{"formula": "BiSb3Te6", "sg": "#6", "case": "two-dimensional crystal, N = 2 layers", "xc": "PBE0@PBE", "VBM depth below vacuum [eV]": 5.26}
{"formula": "Al2(SeO4)3", "sg": "#148", "case": "(0001) face, Al-terminated, with 3 O and 3 O beneath, from the bulk band edges", "xc": "r2SCAN", "VBM depth below vacuum [eV]": 9.47}
{"formula": "Ba2CdB6O12", "sg": "#148", "case": "(01-15) face, O-terminated, with O and O beneath, from the bulk band edges", "xc": "HSE06", "VBM depth below vacuum [eV]": 7.44}
{"formula": "NiNb2O6", "sg": "#136", "case": "(110) face, terminated by 2 O, with O beneath, from the bulk band edges", "xc": "r2SCAN+U", "VBM depth below vacuum [eV]": 7.66}
{"formula": "Cs3AlP2", "sg": "#14", "case": "(100) face, Cs-terminated, with Cs beneath, from the bulk band edges", "xc": "r2SCAN+rVV10", "remark": "The ionisation energy lies outside the usual range, so it may be wrong", "VBM depth below vacuum [eV]": 2.03}
{"formula": "NaGaAs", "sg": "#12", "case": "(001) face, 14.2-Å-thick slab", "xc": "PBEsol", "VBM depth below vacuum [eV]": 3.00}
{"formula": "Hf2Pt2InSb", "sg": "#122", "case": "(110) face, 4.5-Å-thick slab", "xc": "r2SCAN+D3(BJ)", "VBM depth below vacuum [eV]": 4.13}